Simulation summary

r²SCAN+rVV10 with HSE06 band edges run on ZnSe (100) (F-43m)/LaCuOSe (102) (P4/nmm) interface finished: valence band offset (ZnSe relative to LaCuOSe) = -0.510 eV, conduction band offset (ZnSe relative to LaCuOSe) = -0.792 eV